r²SCAN gives Y5RuRh2 in Pbam a states at the Fermi level per eV per atom of its element (Y 4d) of 0.61, a states at the Fermi level per eV per atom of its element (Ru 4d) of 0.16 and a states at the Fermi level per eV per atom of its element (Rh 4d) of 0.23.
r²SCAN gives Sc5Sb in Cmmm a states at the Fermi level per eV per atom of its element (Sc 3d) of 0.98, a states at the Fermi level per eV per atom of its element (Sb 5s) of 0.006 and a states at the Fermi level per eV per atom of its element (Sb 5p) of 0.10.
r²SCAN predicts that La₂PtAu in No. 11 has a states at the Fermi level per eV per atom of its element (La 5d) of 0.98, a states at the Fermi level per eV per atom of its element (La 4f) of 0.10, a states at the Fermi level per eV per atom of its element (Pt 5d) of 0.11 and a states at the Fermi level per eV per atom of its element (Au 5d) of 0.046.
r²SCAN predicts that CoRuRh₂ in No. 47 has a states at the Fermi level per eV per atom of its element (Co 3d) of 1.14, a states at the Fermi level per eV per atom of its element (Ru 4d) of 1.19 and a states at the Fermi level per eV per atom of its element (Rh 4d) of 0.70.
r²SCAN gives ordered Fe₃Ga₀.₅Al₀.₅ in No. 123 a states at the Fermi level per eV per atom of its element (Fe 3d) of 0.39, a states at the Fermi level per eV per atom of its element (Ga 4s) of 0.027, a states at the Fermi level per eV per atom of its element (Ga 4p) of 0.26 and a states at the Fermi level per eV per atom of its element (Al 3p) of 0.24.
r2SCAN+rVV10 gives C₂₂H₁₆AgN₂O₈S₈ in No. 2 a states at the Fermi level per eV per atom of its element (Ag 4d) of 0.00, a states at the Fermi level per eV per atom of its element (C 2p) of 0.053, a states at the Fermi level per eV per atom of its element (O 2p) of 0.034, a states at the Fermi level per eV per atom of its element (N 2p) of 0.00, a states at the Fermi level per eV per atom of its element (H 1s) of 0.001 and a states at the Fermi level per eV per atom of its element (S 3p) of 0.22.
r2SCAN+rVV10 predicts that ordered In₁.₅Ga₀.₅Bi in No. 26 has a states at the Fermi level per eV per atom of its element (In 5s) of 0.11, a states at the Fermi level per eV per atom of its element (In 5p) of 0.22, a states at the Fermi level per eV per atom of its element (Ga 4s) of 0.087, a states at the Fermi level per eV per atom of its element (Ga 4p) of 0.25, a states at the Fermi level per eV per atom of its element (Bi 6s) of 0.037 and a states at the Fermi level per eV per atom of its element (Bi 6p) of 0.32.
r²SCAN predicts that Ba₂Rh₂Cu in No. 71 has a states at the Fermi level per eV per atom of its element (Ba 5d) of 0.42, a states at the Fermi level per eV per atom of its element (Rh 4d) of 0.84 and a states at the Fermi level per eV per atom of its element (Cu 3d) of 0.40.
r²SCAN predicts that KCoTaSe₃ in No. 11 has a states at the Fermi level per eV per atom of its element (Co 3d) of 0.35, a states at the Fermi level per eV per atom of its element (Ta 5d) of 0.33 and a states at the Fermi level per eV per atom of its element (Se 4p) of 0.027.
r²SCAN gives Y₂Au₃Al₅ in No. 36 a states at the Fermi level per eV per atom of its element (Y 4d) of 0.51, a states at the Fermi level per eV per atom of its element (Au 5d) of 0.052 and a states at the Fermi level per eV per atom of its element (Al 3p) of 0.23.
r²SCAN predicts that BaAg₂In₉ in No. 191 has a states at the Fermi level per eV per atom of its element (Ba 5d) of 0.52, a states at the Fermi level per eV per atom of its element (Ag 4d) of 0.091, a states at the Fermi level per eV per atom of its element (In 5s) of 0.16 and a states at the Fermi level per eV per atom of its element (In 5p) of 0.36.
r2SCAN+rVV10 gives Cs5Pb2S4 in C2/m a states at the Fermi level per eV per atom of its element (Pb 6s) of 0.020, a states at the Fermi level per eV per atom of its element (Pb 6p) of 0.21 and a states at the Fermi level per eV per atom of its element (S 3p) of 0.043.
r2SCAN+rVV10 predicts that Au₂InBi₂ in No. 194 has a states at the Fermi level per eV per atom of its element (Au 5d) of 0.10, a states at the Fermi level per eV per atom of its element (In 5s) of 0.14, a states at the Fermi level per eV per atom of its element (In 5p) of 0.33, a states at the Fermi level per eV per atom of its element (Bi 6s) of 0.045 and a states at the Fermi level per eV per atom of its element (Bi 6p) of 0.46.
r²SCAN gives SrPdSi₃ in No. 107 a states at the Fermi level per eV per atom of its element (Sr 4d) of 0.19, a states at the Fermi level per eV per atom of its element (Pd 4d) of 0.18 and a states at the Fermi level per eV per atom of its element (Si 3p) of 0.31.
r²SCAN predicts that LaZnSi in No. 119 has a states at the Fermi level per eV per atom of its element (La 5d) of 0.89, a states at the Fermi level per eV per atom of its element (La 4f) of 0.063, a states at the Fermi level per eV per atom of its element (Zn 3d) of 0.014 and a states at the Fermi level per eV per atom of its element (Si 3p) of 0.10.
r²SCAN gives Sc₆SnAs₂Te₃ in No. 12 a states at the Fermi level per eV per atom of its element (Sc 3d) of 0.74, a states at the Fermi level per eV per atom of its element (Sn 5s) of 0.004, a states at the Fermi level per eV per atom of its element (Sn 5p) of 0.17, a states at the Fermi level per eV per atom of its element (As 4s) of 0.003, a states at the Fermi level per eV per atom of its element (As 4p) of 0.046 and a states at the Fermi level per eV per atom of its element (Te 5s) of 0.002.
r²SCAN predicts that Ba₄CaMg in No. 123 has a states at the Fermi level per eV per atom of its element (Ba 5d) of 0.94 and a states at the Fermi level per eV per atom of its element (Ca 3d) of 0.52.
r²SCAN gives SmPdTl in No. 189 a states at the Fermi level per eV per atom of its element (Sm 5d) of 0.94, a states at the Fermi level per eV per atom of its element (Pd 4d) of 0.20, a states at the Fermi level per eV per atom of its element (Tl 6s) of 0.033 and a states at the Fermi level per eV per atom of its element (Tl 6p) of 0.83.
r²SCAN gives In₃Sn₂Bi in No. 11 a states at the Fermi level per eV per atom of its element (In 5s) of 0.10, a states at the Fermi level per eV per atom of its element (In 5p) of 0.31, a states at the Fermi level per eV per atom of its element (Sn 5s) of 0.070, a states at the Fermi level per eV per atom of its element (Sn 5p) of 0.40, a states at the Fermi level per eV per atom of its element (Bi 6s) of 0.041 and a states at the Fermi level per eV per atom of its element (Bi 6p) of 0.44.
r²SCAN predicts that YbAgSn in No. 187 has a states at the Fermi level per eV per atom of its element (Yb 5d) of 0.13, a states at the Fermi level per eV per atom of its element (Yb 4f) of 2.13, a states at the Fermi level per eV per atom of its element (Ag 4d) of 0.023, a states at the Fermi level per eV per atom of its element (Sn 5s) of 0.006 and a states at the Fermi level per eV per atom of its element (Sn 5p) of 0.15.
r²SCAN gives Ta2CoP in P21/m a states at the Fermi level per eV per atom of its element (Ta 5d) of 0.46, a states at the Fermi level per eV per atom of its element (Co 3d) of 0.74 and a states at the Fermi level per eV per atom of its element (P 3p) of 0.076.
r²SCAN gives BaLa₂NbN₄ in No. 63 a states at the Fermi level per eV per atom of its element (Ba 5d) of 0.68, a states at the Fermi level per eV per atom of its element (La 5d) of 0.63, a states at the Fermi level per eV per atom of its element (La 4f) of 0.069, a states at the Fermi level per eV per atom of its element (Nb 4d) of 0.51 and a states at the Fermi level per eV per atom of its element (N 2p) of 0.063.
r2SCAN+rVV10 predicts that MnTi4S8 in P-3m1 has a states at the Fermi level per eV per atom of its element (Mn 3d) of 0.26, a states at the Fermi level per eV per atom of its element (Ti 3d) of 0.64 and a states at the Fermi level per eV per atom of its element (S 3p) of 0.051.
r²SCAN gives La4Ni3Pt in Pmm2 a states at the Fermi level per eV per atom of its element (La 5d) of 0.87, a states at the Fermi level per eV per atom of its element (La 4f) of 0.086, a states at the Fermi level per eV per atom of its element (Ni 3d) of 0.29 and a states at the Fermi level per eV per atom of its element (Pt 5d) of 0.12.
r²SCAN gives ordered Hf₀.₅Ti₂.₅C₂ in No. 12 a states at the Fermi level per eV per atom of its element (Hf 5d) of 0.17, a states at the Fermi level per eV per atom of its element (Ti 3d) of 0.95 and a states at the Fermi level per eV per atom of its element (C 2p) of 0.11.
r²SCAN gives La₂Rh₂Ga₃ in No. 12 a states at the Fermi level per eV per atom of its element (La 5d) of 0.74, a states at the Fermi level per eV per atom of its element (La 4f) of 0.090, a states at the Fermi level per eV per atom of its element (Rh 4d) of 0.46, a states at the Fermi level per eV per atom of its element (Ga 4s) of 0.048 and a states at the Fermi level per eV per atom of its element (Ga 4p) of 0.40.
r²SCAN predicts that Ta₄Ga₂C in No. 55 has a states at the Fermi level per eV per atom of its element (Ta 5d) of 0.54, a states at the Fermi level per eV per atom of its element (Ga 4s) of 0.014, a states at the Fermi level per eV per atom of its element (Ga 4p) of 0.12 and a states at the Fermi level per eV per atom of its element (C 2p) of 0.045.
r²SCAN gives Ca₂AgAu₃Zn₄ in No. 115 a states at the Fermi level per eV per atom of its element (Ca 3d) of 0.54, a states at the Fermi level per eV per atom of its element (Ag 4d) of 0.041, a states at the Fermi level per eV per atom of its element (Au 5d) of 0.060 and a states at the Fermi level per eV per atom of its element (Zn 3d) of 0.006.
r²SCAN gives Mg₆Pd₁₆Si₇ in No. 225 a states at the Fermi level per eV per atom of its element (Pd 4d) of 0.31 and a states at the Fermi level per eV per atom of its element (Si 3p) of 0.62.
r2SCAN+rVV10 gives La₂SnTe in No. 15 a states at the Fermi level per eV per atom of its element (La 5d) of 0.15, a states at the Fermi level per eV per atom of its element (La 4f) of 0.037, a states at the Fermi level per eV per atom of its element (Sn 5s) of 0.001, a states at the Fermi level per eV per atom of its element (Sn 5p) of 0.27, a states at the Fermi level per eV per atom of its element (Te 5s) of 0.001 and a states at the Fermi level per eV per atom of its element (Te 5p) of 0.041.
r²SCAN gives Pd₃AgB in No. 221 a states at the Fermi level per eV per atom of its element (Pd 4d) of 0.059, a states at the Fermi level per eV per atom of its element (Ag 4d) of 0.010 and a states at the Fermi level per eV per atom of its element (B 2p) of 0.11.
r²SCAN predicts that Ti₈C₃P₂N₃ in No. 164 has a states at the Fermi level per eV per atom of its element (Ti 3d) of 0.48, a states at the Fermi level per eV per atom of its element (C 2p) of 0.057, a states at the Fermi level per eV per atom of its element (P 3p) of 0.13 and a states at the Fermi level per eV per atom of its element (N 2p) of 0.078.